Co₇Mo in P6̄m2 by DFT-PBEsol -> cell volume V (Z = 1) 85.96 Å³